First-principles data

Within r2SCAN+D3(BJ)-ATM, a neutral vacant arsenic site in Al1 As2 Na3 (Ibam) (periodic cell with 48 atoms) is found to have a cell spin magnetic moment of 1 μ_B and a maximum site-projected spin moment of 0.058 μ_B.

Within PBEsol, titanium incorporated on the tantalum sublattice in copper(II) tantalate (P-1) (1/8 substitution) (remark: not the ground state; doubtful: two programs disagree under PBEsol) is found to have a cell spin magnetic moment of 3 μ_B.

Within r2SCAN+D3(BJ), a neutral vacant selenium site (site 2 of 2) in S1 Se1 Zr1 (Pmn2_1) (periodic cell with 24 atoms) (remark: doubtful: the moment doesn't fit the electron count, so bands are partly filled on this k-mesh) is found to have a cell spin magnetic moment of 1.768 μ_B and a maximum site-projected spin moment of 0.278 μ_B.

Copper incorporated on the cadmium sublattice (site 4 of 4) in Cd2 Hg1 S3 (Cm) (1/12 substitution) was studied in Hartree-Fock (remark: doubtful), where its cell spin magnetic moment equals 1 μ_B.